[r2SCAN meta-GGA] O₆Sc₃Y in Ia-3, partner: Ag(001): work of adhesion Wad on Ag(001) (r2SCAN) = 0.60 J/m^2, ratio of work of adhesion to work of cohesion for the interface with Ag(001) (DFT-r2SCAN) = 0.30, r2SCAN interface energy with Ag(001) = 1.47 J/m^2